Computed values

With r2SCAN+rVV10, we obtain for Ba3GeI2 (Fddd, No. 70) an elastic stiffness C11 of 37.5 GPa, an elastic stiffness C12 of 8.0 GPa, an elastic stiffness C13 of 21.5 GPa, an elastic stiffness C22 of 50.3 GPa, an elastic stiffness C23 of 7.3 GPa and an elastic stiffness C33 of 39.8 GPa.
Calculations on In3AsSe3 (Pmn21) with r2SCAN+rVV10 and r2SCAN yield an elastic stiffness C11 of 73.6 GPa, an elastic stiffness C12 of 9.6 GPa, an elastic stiffness C13 of 22.4 GPa, an elastic stiffness C22 of 64.4 GPa, an elastic stiffness C23 of 23.6 GPa and an elastic stiffness C33 of 41.4 GPa.
Calculations on Sn6TeSe5 (C2/m, No. 12) with r2SCAN+rVV10 yield an elastic stiffness C11 of 93.9 GPa, an elastic stiffness C12 of 25.1 GPa, an elastic stiffness C13 of 40.9 GPa, an elastic stiffness C22 of 90.0 GPa, an elastic stiffness C23 of 40.5 GPa and an elastic stiffness C33 of 78.1 GPa.
Calculations on Ag2SnGeS4 (Pmn21) with r2SCAN yield an elastic stiffness C44 of 5.0 GPa, an elastic stiffness C55 of 14.9 GPa and an elastic stiffness C66 of 10.5 GPa.